First-principles data

Q: What does r2SCAN meta-GGA give for orthorhombic Ba$_{3}$MgGa$_{4}$ [Pmmn, No. 59]?
A: The Fermi-level DOS projected onto Ba 5d orbitals (per eV per Ba atom) is 0.54, the Fermi-level DOS projected onto Ga 4s orbitals (per eV per Ga atom) is 0.018 and the Fermi-level DOS projected onto Ga 4p orbitals (per eV per Ga atom) is 0.27.

Task: estimate the r2SCAN meta-GGA result for orthorhombic Y$_{3}$Cu$_{11}$ [Immm, No. 71].
Answer: Fermi-level DOS projected onto Y 4d orbitals (per eV per Y atom) 0.92 and Fermi-level DOS projected onto Cu 3d orbitals (per eV per Cu atom) 0.090

Q: What does r2SCAN meta-GGA give for tetragonal LuCr$_{4}$Al$_{8}$ [I4/mmm, No. 139]?
A: The Fermi-level DOS projected onto Lu 5d orbitals (per eV per Lu atom) is 0.44, the Fermi-level DOS projected onto Lu 4f orbitals (per eV per Lu atom) is 0.001, the Fermi-level DOS projected onto Cr 3d orbitals (per eV per Cr atom) is 0.44 and the Fermi-level DOS projected onto Al 3p orbitals (per eV per Al atom) is 0.15.

Task: estimate the r2SCAN meta-GGA result for rhombohedral CuMn$_{3}$Sn$_{2}$S$_{8}$ [R3m, No. 160].
Answer: Fermi-level DOS projected onto Cu 3d orbitals (per eV per Cu atom) 0.39, Fermi-level DOS projected onto Mn 3d orbitals (per eV per Mn atom) 0.41, Fermi-level DOS projected onto Sn 5s orbitals (per eV per Sn atom) 0.076, Fermi-level DOS projected onto Sn 5p orbitals (per eV per Sn atom) 0.042 and Fermi-level DOS projected onto S 3p orbitals (per eV per S atom) 0.33

Task: estimate the r2SCAN meta-GGA result for cubic BaAg$_{4}$In [F$\bar{4}$3m, No. 216].
Answer: Fermi-level DOS projected onto Ba 5d orbitals (per eV per Ba atom) 0.51, Fermi-level DOS projected onto Ag 4d orbitals (per eV per Ag atom) 0.047, Fermi-level DOS projected onto In 5s orbitals (per eV per In atom) 0.054 and Fermi-level DOS projected onto In 5p orbitals (per eV per In atom) 1.09

Q: What does r2SCAN meta-GGA give for orthorhombic Ca$_{2}$CoIr$_{2}$ [Immm, No. 71]?
A: The Fermi-level DOS projected onto Ca 3d orbitals (per eV per Ca atom) is 0.12, the Fermi-level DOS projected onto Co 3d orbitals (per eV per Co atom) is 0.32 and the Fermi-level DOS projected onto Ir 5d orbitals (per eV per Ir atom) is 0.52.

Task: estimate the r2SCAN meta-GGA result for ZrNb3B4 [Pmm2].
Answer: Fermi-level DOS projected onto Zr 4d orbitals (per eV per Zr atom) 0.33, Fermi-level DOS projected onto Nb 4d orbitals (per eV per Nb atom) 0.45 and Fermi-level DOS projected onto B 2p orbitals (per eV per B atom) 0.048

Q: What does r2SCAN meta-GGA give for monoclinic LaAcCuS$_{4}$ [P2$_{1}$/m, No. 11]?
A: The Fermi-level DOS projected onto La 5d orbitals (per eV per La atom) is 0.011, the Fermi-level DOS projected onto La 4f orbitals (per eV per La atom) is 0.013, the Fermi-level DOS projected onto Cu 3d orbitals (per eV per Cu atom) is 0.11, the Fermi-level DOS projected onto Ac 6d orbitals (per eV per Ac atom) is 0.011, the Fermi-level DOS projected onto Ac 5f orbitals (per eV per Ac atom) is 0.011 and the Fermi-level DOS projected onto S 3p orbitals (per eV per S atom) is 0.11.

Q: What does r2SCAN meta-GGA give for monoclinic HfZr$_{2}$Fe [C2/m, No. 12]?
A: The Fermi-level DOS projected onto Hf 5d orbitals (per eV per Hf atom) is 0.83, the Fermi-level DOS projected onto Zr 4d orbitals (per eV per Zr atom) is 0.79 and the Fermi-level DOS projected onto Fe 3d orbitals (per eV per Fe atom) is 0.58.

Q: What does r2SCAN meta-GGA give for tetragonal Sc$_{4}$FePt$_{3}$ [P4/mmm, No. 123]?
A: The Fermi-level DOS projected onto Sc 3d orbitals (per eV per Sc atom) is 0.48, the Fermi-level DOS projected onto Fe 3d orbitals (per eV per Fe atom) is 1.77 and the Fermi-level DOS projected onto Pt 5d orbitals (per eV per Pt atom) is 0.19.

Q: What does r2SCAN meta-GGA give for ScZr2NiAu2Al3 [Amm2]?
A: The Fermi-level DOS projected onto Sc 3d orbitals (per eV per Sc atom) is 0.79, the Fermi-level DOS projected onto Zr 4d orbitals (per eV per Zr atom) is 0.99, the Fermi-level DOS projected onto Ni 3d orbitals (per eV per Ni atom) is 0.30, the Fermi-level DOS projected onto Au 5d orbitals (per eV per Au atom) is 0.12 and the Fermi-level DOS projected onto Al 3p orbitals (per eV per Al atom) is 0.33.

Task: estimate the r2SCAN meta-GGA result for tetragonal ScNiPdAu [I$\bar{4}$m2, No. 119].
Answer: Fermi-level DOS projected onto Sc 3d orbitals (per eV per Sc atom) 0.44, Fermi-level DOS projected onto Ni 3d orbitals (per eV per Ni atom) 0.38, Fermi-level DOS projected onto Pd 4d orbitals (per eV per Pd atom) 0.11 and Fermi-level DOS projected onto Au 5d orbitals (per eV per Au atom) 0.050

Task: estimate the r2SCAN meta-GGA result for monoclinic Hf$_{4}$Cu$_{2}$AsP [Pm, No. 6].
Answer: Fermi-level DOS projected onto Hf 5d orbitals (per eV per Hf atom) 0.82, Fermi-level DOS projected onto Cu 3d orbitals (per eV per Cu atom) 0.15, Fermi-level DOS projected onto As 4s orbitals (per eV per As atom) 0.010, Fermi-level DOS projected onto As 4p orbitals (per eV per As atom) 0.075 and Fermi-level DOS projected onto P 3p orbitals (per eV per P atom) 0.071

Task: estimate the r2SCAN meta-GGA result for hexagonal Th$_{2}$IrAs$_{2}$ [P6$_{3}$/mmc, No. 194].
Answer: Fermi-level DOS projected onto Th 6d orbitals (per eV per Th atom) 0.94, Fermi-level DOS projected onto Th 5f orbitals (per eV per Th atom) 0.25, Fermi-level DOS projected onto Ir 5d orbitals (per eV per Ir atom) 0.30, Fermi-level DOS projected onto As 4s orbitals (per eV per As atom) 0.005 and Fermi-level DOS projected onto As 4p orbitals (per eV per As atom) 0.084

Q: What does r2SCAN+rVV10 give for monoclinic Rb$_{2}$TlPuSe$_{4}$ [P2/m, No. 10]?
A: The Fermi-level DOS projected onto Tl 6s orbitals (per eV per Tl atom) is 0.39, the Fermi-level DOS projected onto Tl 6p orbitals (per eV per Tl atom) is 0.017, the Fermi-level DOS projected onto Pu 6d orbitals (per eV per Pu atom) is 0.14, the Fermi-level DOS projected onto Pu 5f orbitals (per eV per Pu atom) is 1.03 and the Fermi-level DOS projected onto Se 4p orbitals (per eV per Se atom) is 0.17.

Q: What does r2SCAN meta-GGA give for monoclinic Pd$_{6}$Au$_{3}$Ga [P2$_{1}$/m, No. 11]?
A: The Fermi-level DOS projected onto Pd 4d orbitals (per eV per Pd atom) is 0.55, the Fermi-level DOS projected onto Au 5d orbitals (per eV per Au atom) is 0.21, the Fermi-level DOS projected onto Ga 4s orbitals (per eV per Ga atom) is 0.13 and the Fermi-level DOS projected onto Ga 4p orbitals (per eV per Ga atom) is 0.22.

Q: What does r2SCAN meta-GGA give for tetragonal Mg$_{4}$RhGa [I4/mcm, No. 140]?
A: The Fermi-level DOS projected onto Rh 4d orbitals (per eV per Rh atom) is 0.39, the Fermi-level DOS projected onto Ga 4s orbitals (per eV per Ga atom) is 0.039 and the Fermi-level DOS projected onto Ga 4p orbitals (per eV per Ga atom) is 0.53.

Task: estimate the r2SCAN meta-GGA result for Sr8Si11 [Imm2].
Answer: Fermi-level DOS projected onto Sr 4d orbitals (per eV per Sr atom) 0.52 and Fermi-level DOS projected onto Si 3p orbitals (per eV per Si atom) 0.32

Q: What does r2SCAN meta-GGA give for orthorhombic Mg$_{2}$CuGa [Cmcm, No. 63]?
A: The Fermi-level DOS projected onto Cu 3d orbitals (per eV per Cu atom) is 0.078, the Fermi-level DOS projected onto Ga 4s orbitals (per eV per Ga atom) is 0.074 and the Fermi-level DOS projected onto Ga 4p orbitals (per eV per Ga atom) is 0.54.

Q: What does r2SCAN meta-GGA give for hexagonal Sr$_{5}$Al$_{5}$Bi [P$\bar{6}$m2, No. 187]?
A: The Fermi-level DOS projected onto Sr 4d orbitals (per eV per Sr atom) is 0.083, the Fermi-level DOS projected onto Al 3p orbitals (per eV per Al atom) is 0.081, the Fermi-level DOS projected onto Bi 6s orbitals (per eV per Bi atom) is 0.016 and the Fermi-level DOS projected onto Bi 6p orbitals (per eV per Bi atom) is 0.031.

Task: estimate the r2SCAN meta-GGA result for tetragonal Sr$_{2}$Cu$_{3}$ZnGa$_{4}$ [P$\bar{4}$m2, No. 115].
Answer: Fermi-level DOS projected onto Sr 4d orbitals (per eV per Sr atom) 0.54, Fermi-level DOS projected onto Cu 3d orbitals (per eV per Cu atom) 0.12, Fermi-level DOS projected onto Zn 3d orbitals (per eV per Zn atom) 0.017, Fermi-level DOS projected onto Ga 4s orbitals (per eV per Ga atom) 0.043 and Fermi-level DOS projected onto Ga 4p orbitals (per eV per Ga atom) 0.60

Q: What does r2SCAN meta-GGA give for tetragonal ZrCu$_{4}$Al$_{8}$ [I4/mmm, No. 139]?
A: The Fermi-level DOS projected onto Zr 4d orbitals (per eV per Zr atom) is 1.00, the Fermi-level DOS projected onto Cu 3d orbitals (per eV per Cu atom) is 0.055 and the Fermi-level DOS projected onto Al 3p orbitals (per eV per Al atom) is 0.16.

Task: estimate the r2SCAN meta-GGA result for tetragonal VMo$_{2}$Si [P4$_{2}$/mmc, No. 131].
Answer: Fermi-level DOS projected onto V 3d orbitals (per eV per V atom) 0.85, Fermi-level DOS projected onto Mo 4d orbitals (per eV per Mo atom) 0.44 and Fermi-level DOS projected onto Si 3p orbitals (per eV per Si atom) 0.11

Task: estimate the r2SCAN meta-GGA result for CrRuRhSi [F-43m].
Answer: Fermi-level DOS projected onto Cr 3d orbitals (per eV per Cr atom) 1.36, Fermi-level DOS projected onto Ru 4d orbitals (per eV per Ru atom) 1.19, Fermi-level DOS projected onto Rh 4d orbitals (per eV per Rh atom) 0.76 and Fermi-level DOS projected onto Si 3p orbitals (per eV per Si atom) 0.16

Q: What does r2SCAN meta-GGA give for CrNiRuRh [Pmmm]?
A: The Fermi-level DOS projected onto Cr 3d orbitals (per eV per Cr atom) is 0.77, the Fermi-level DOS projected onto Ni 3d orbitals (per eV per Ni atom) is 0.63, the Fermi-level DOS projected onto Ru 4d orbitals (per eV per Ru atom) is 1.08 and the Fermi-level DOS projected onto Rh 4d orbitals (per eV per Rh atom) is 0.57.

Q: What does r2SCAN meta-GGA give for monoclinic Sc$_{5}$TiAs$_{6}$ [C2/m, No. 12]?
A: The Fermi-level DOS projected onto Sc 3d orbitals (per eV per Sc atom) is 0.25, the Fermi-level DOS projected onto Ti 3d orbitals (per eV per Ti atom) is 1.05, the Fermi-level DOS projected onto As 4s orbitals (per eV per As atom) is 0.002 and the Fermi-level DOS projected onto As 4p orbitals (per eV per As atom) is 0.077.

Q: What does r2SCAN meta-GGA give for Ni6GaTe2 [I4mm]?
A: The Fermi-level DOS projected onto Ni 3d orbitals (per eV per Ni atom) is 0.58, the Fermi-level DOS projected onto Ga 4s orbitals (per eV per Ga atom) is 0.030, the Fermi-level DOS projected onto Ga 4p orbitals (per eV per Ga atom) is 0.095, the Fermi-level DOS projected onto Te 5s orbitals (per eV per Te atom) is 0.019 and the Fermi-level DOS projected onto Te 5p orbitals (per eV per Te atom) is 0.41.

Task: estimate the r2SCAN meta-GGA result for tetragonal PuIn [P4/mmm, No. 123].
Answer: Fermi-level DOS projected onto Pu 6d orbitals (per eV per Pu atom) 0.43, Fermi-level DOS projected onto Pu 5f orbitals (per eV per Pu atom) 1.69, Fermi-level DOS projected onto In 5s orbitals (per eV per In atom) 0.048 and Fermi-level DOS projected onto In 5p orbitals (per eV per In atom) 0.25

Task: estimate the r2SCAN meta-GGA result for RhSn4 [P3121].
Answer: Fermi-level DOS projected onto Rh 4d orbitals (per eV per Rh atom) 0.31, Fermi-level DOS projected onto Sn 5s orbitals (per eV per Sn atom) 0.081 and Fermi-level DOS projected onto Sn 5p orbitals (per eV per Sn atom) 0.26

Q: What does r2SCAN meta-GGA give for tetragonal NdAgAs$_{2}$ [P4/nmm, No. 129]?
A: The Fermi-level DOS projected onto Nd 5d orbitals (per eV per Nd atom) is 0.14, the Fermi-level DOS projected onto Ag 4d orbitals (per eV per Ag atom) is 0.049, the Fermi-level DOS projected onto As 4s orbitals (per eV per As atom) is 0.022 and the Fermi-level DOS projected onto As 4p orbitals (per eV per As atom) is 0.29.

Task: estimate the r2SCAN meta-GGA result for rhombohedral Y$_{2}$PtAl$_{3}$ [R$\bar{3}$m, No. 166].
Answer: Fermi-level DOS projected onto Y 4d orbitals (per eV per Y atom) 0.82, Fermi-level DOS projected onto Pt 5d orbitals (per eV per Pt atom) 0.26 and Fermi-level DOS projected onto Al 3p orbitals (per eV per Al atom) 0.27

Task: estimate the r2SCAN+rVV10 result for Ca3In3SnBi2 [P-62m].
Answer: Fermi-level DOS projected onto Ca 3d orbitals (per eV per Ca atom) 0.33, Fermi-level DOS projected onto In 5s orbitals (per eV per In atom) 0.12, Fermi-level DOS projected onto In 5p orbitals (per eV per In atom) 0.45, Fermi-level DOS projected onto Sn 5s orbitals (per eV per Sn atom) 0.18, Fermi-level DOS projected onto Sn 5p orbitals (per eV per Sn atom) 0.15 and Fermi-level DOS projected onto Bi 6s orbitals (per eV per Bi atom) 0.050